Computed values

compound	space group	system	method	remark	result
hexagonal RbCdSb	P63/mmc	-	r2SCAN+rVV10	-	effective mass of electrons 0.05 m₀
tetragonal In2GaSe4	I-42m	-	r2SCAN+rVV10	-	absolute value of the nuclear quadrupole coupling constant of gallium 21.8 MHz; highest nuclear quadrupole resonance frequency of gallium 10.9 MHz; EFG tensor eigenvalue Vzz for Se -18.9 ×10²¹ V/m²; quadrupole asymmetry parameter for selenium 0.32
rhombohedral InGaO3	R-3	n-type carriers	r2SCAN+SOC	-	thermopower at 900 K for a doping level of 1e+18 cm⁻³ -442 μV K⁻¹; thermopower at 900 K for a doping level of 1e+19 cm⁻³ -249 μV K⁻¹; thermopower at 900 K for a doping level of 1e+20 cm⁻³ -92 μV K⁻¹
L12 Mn3Rh	Pm-3m	-	r2SCAN meta-GGA	-	ωp 3.83 eV; RMS Fermi velocity 4.70 ×10⁵ m/s; ρλ 16.8 ×10⁻¹⁶ Ω m²; current spin polarization -49 %
monoclinic Sr2Ge2Se5	P21/c	As-on-Se substitution (As(Se)), Wyckoff 4e, x = 0.1, y = 0.09, z = 0.94	r2SCAN+rVV10 with HSE06 band edges	further charges may be stable	transition level (+1/−1) above Ev 0.98 eV; transition level (+1/−1) below Ec 1.17 eV
cubic Ba4As2S	Fd-3m	-	GGA-PBEsol	-	effective mass of electrons 0.38 m₀
tetragonal CuGaS2(103) with an orthorhombic BaSiO3(001) overlayer	-	-	r2SCAN+rVV10 with HSE06 band edges	-	valence-band offset (BaSiO3 minus CuGaS2) -2.69 eV; conduction-band offset (BaSiO3 minus CuGaS2) 1.59 eV
film of orthorhombic IrGe(001) on fergusonite GdNbO4(010)	-	-	r2SCAN+rVV10	-	shortest distance across the interface 1.93 angstrom; interface dipole Δ 0.77 eV
tetragonal Zr2ON2	I4/mmm	-	r2SCAN meta-GGA	-	formation energy from the elements -2.35 eV/atom
rhombohedral Na2PbGeBr6	R3	-	r2SCAN+rVV10 shifted to the HSE06 gap	-	refractive index extrapolated to infinite wavelength 2.12; ε∞ 4.51; n(589 nm) 2.26; long-wavelength birefringence 0.008; birefringence Δn at 589 nm 0.009; Abbe no. 10
orthorhombic Ba4BiS2(130)	Cmcm	-	r2SCAN+rVV10	-	E_vac − E_VBM 2.45 eV
Hf in place of Ge or Si at the interface of SiO2 on Si0.75Ge0.25(001)	-	0.83×10¹⁴ per cm²	r2SCAN meta-GGA	an idealized interface; this method failed its lab check	interface segregation energy with respect to a bulk-like site in Si0.75Ge0.25 -3.36 eV; electron potential energy step due to the dopant, SiO2 side minus Si0.75Ge0.25 side 0.04 eV
tetragonal NpOs2Si2	I4/mmm	-	r2SCAN meta-GGA	-	Bader partial charge averaged over Np sites 1.60 e; Bader partial charge averaged over Os sites -1.44 e; Bader partial charge averaged over Si sites 0.64 e
Zr10Al6O	P-31m	-	r2SCAN meta-GGA	-	partial DOS of Zr 4d states at EF per eV and Zr atom 1.02; partial DOS of Al 3p states at EF per eV and Al atom 0.46; partial DOS of O 2p states at EF per eV and O atom 0.094
tetragonal Zr2MnIr	P4/mmm	-	r2SCAN meta-GGA	-	CIE L* 78; color coordinate a* 2; b* coordinate in CIELAB colour space 8; CIE 1976 a,b chroma 8
rhombohedral KNa2SmI6	R3	-	r2SCAN+rVV10	-	formation energy from the elements -1.56 eV/atom